* cesium cobalt oxide (CsCo3O6) (space group P-31m, no. 162): r2SCAN net magnetic moment per f.u. 0.00 Bohr magnetons
* Li8CuAg2AuSb4 (space group I-42m, no. 121): r2SCAN total magnetization 0.00 μB per formula unit
* TiCo3Al2 (space group P4/mmm): PBEsol net moment 0.41 μB/formula unit
* potassium tantalum tungsten oxide (KTaWO6) (space group Ima2, no. 46): r2SCAN total magnetization 0.00 μB per formula unit
* La3SbO3 (space group C2/m, no. 12): HSE06 magnetic moment per formula unit 0.00 μB
* W-Ta-Co-Al compound WTaCo8Al2 (space group P3m1, no. 156): LDA (remark: another spin order may be lower) total magnetization 1.78 μB per formula unit
* chromium tantalum selenide (CrTa2Se4) (space group C2/m, no. 12): PBEsol (remark: other calculations of this phase find no net moment) total spin moment 3.24 μB/formula unit
* potassium sodium tungsten oxide (K2Na2WO5) (space group C2/m, no. 12): r2SCAN+rVV10 net magnetic moment per f.u. 0.00 Bohr magnetons
* indium iridium telluride (InIrTe) (space group P3m1, no. 156): r2SCAN+rVV10 net magnetic moment 0.00 μB/formula unit
* Cd3ZnSe4 (space group P-43m): HSE06 magnetic moment 0.00 μB per formula unit
* Y-Ir compound Y23Ir20 (space group P-1, no. 2): r2SCAN total magnetic moment 0.00 μB per formula unit
* NbNI (space group P4/nmm, no. 129): r2SCAN+D4 magnetic moment per formula unit 0.00 μB
* Er-Ag-Pb compound ErAgPb (space group F-43m, no. 216): r2SCAN (remark: 4f moments left out) magnetic moment per formula unit 0.00 μB
* ytterbium rhenium oxide (YbReO3) (space group Pnma, no. 62): r2SCAN magnetic moment per formula unit 0.00 μB
* Ba-Mg-Ir compound Ba3Mg2Ir4 (space group Amm2, no. 38): PBEsol magnetic moment 0.00 μB per formula unit
* Li-Hf-Rh-Ga compound LiHfRh4Ga2 (space group P4/mmm, no. 123): r2SCAN total magnetic moment 0.00 μB per formula unit
* MgZnO2 (space group P3m1): r2SCAN total magnetic moment 0.00 μB per formula unit
* Y-V-Pt compound Y2VPt3 (space group R-3m, no. 166): HSE12s (remark: another spin order may be lower) total spin moment 3.06 μB per formula unit
* La3Fe2B2N3 (space group I4/mmm, no. 139): LDA total magnetic moment 2.96 μB per formula unit
* NiAs-type CrTe (space group P63/mmc, no. 194): LDA magnetic moment per formula unit 3.75 μB
* Fe3Pt (space group P4/mmm): HSE06 total spin moment 9.75 μB per formula unit
* Ca-Cu-Zn-Sn compound Ca4Cu2ZnSn5 (space group Pm, no. 6): r2SCAN magnetic moment 0.00 μB per formula unit
* calcium platinum rhodium fluoride (Ca2PtRhF8) (space group C2/m, no. 12): HSE06 magnetic moment 0.00 μB per formula unit
* YMg2In (space group P4/mmm): r2SCAN magnetic moment 0.00 μB/formula unit
* rubidium chromium telluride (RbCrTe2) (space group R3m, no. 160): HLE16 magnetic moment 3.0 μB/formula unit
* Sc-Hf-Fe compound ScHf2Fe9 (space group R-3m, no. 166): PBEsol net magnetic moment 13.59 μB per formula unit
* lanthanum bismuth oxide (La3BiO6) (space group C2/m, no. 12): r2SCAN total magnetic moment per formula unit 0.00 μB
* LaCo2SiN (space group Cmcm, no. 63): HSE06 (remark: another spin order may be lower) net magnetic moment per f.u. 3.80 Bohr magnetons
* Ca7Ag16InTe16 (space group P-3m1): HSEsol total spin moment per formula unit 0.50 μB
* nickel copper silicide (Ni9CuSi2) (space group P4/mmm, no. 123): r2SCAN net magnetic moment per f.u. 2.90 Bohr magnetons
* potassium neptunium vanadium sulfide (K4Np3VS8) (space group R-3m, no. 166): r2SCAN+rVV10 magnetic moment 14.00 μB per formula unit
* Hf5Co4Ge (space group P4/mmm): HSE06 (remark: doubtful; another spin order may be lower) total spin moment per formula unit 4.73 μB